| Compound | Space group | System | Functional | Remark | Result |
|---|---|---|---|---|---|
| gamma-TiAl | P4/mmm | -1.5% biaxial strain in the (001) plane | PET-OMAD-S (machine-learned potential) | without LO-TO splitting | highest phonon wavenumber at q = 0 (without LO–TO splitting) 301 cm-1 |
| Hg2OI | C2/c | sheet, 2 layers | PBE+D3(BJ) | doubtful: the cells may differ in a second way, such as a distortion that only some of them made, so their differences needn't come from the stated change | cleaving energy 0.4 J m⁻² |
| ZrPtS2Se2 | - | sheet, +4.5% uniaxial strain along a shortest lattice vector | DFT (PBEsol) | - | orientationally averaged effective hole mass (harmonic average) 0.588 mₑ; strain energy per atom 16.80 meV/atom; uniaxial stress (tension positive) 3.286 N/m |
| strontium azide | C2/c, #15 | - | hybrid DFT (HSE06) | - | theoretical band gap 4.5 eV |
| LiCaSb | Pnma, #62 | - | r2SCAN+rVV10 | without LO-TO splitting | highest phonon wavenumber at q = 0 (without LO–TO splitting) 369 cm-1 |
| MnBO3 | C2/c, #15 | - | PET-OMat | - | isochoric thermal pressure coefficient γ_V (ML potential, 300 K) 3.02 MPa/K |
| LaFeRuO6 | P21/m, #11 | - | r2SCAN+U | - | theoretical band gap 0.0 eV |
| Rb2LiAlF6 | P4/mmm | - | DFT (r2SCAN) | - | volumetric mass density 3.97 g/cm^3; formation energy with respect to competing phases 31 meV/atom; cohesive energy 4.63 eV per atom |
| palladium | - | P = 4 GPa | DFT (r2SCAN) | - | dimensionless electron–phonon coupling λ_el-ph 0.374; electron mean free path (EMFP) at 300 K 8.296 nm |
| HfTiIr6B | P4/nmm, #129 | - | DFT (r2SCAN) | - | modulus of elasticity in shear 163 GPa; elastic modulus (E) 415 GPa |
| thallium aluminum molybdate | P-3, #147 | - | DFT (r2SCAN) | - | ΔH_f -2.3 eV per atom |
| CuAu-ordered Ga0.5Al0.5N | - | under biaxial strain of +2.4% in the (001) plane | DFT (PBEsol) | doubtful | orientationally averaged effective hole mass (harmonic average) 0.542 mₑ |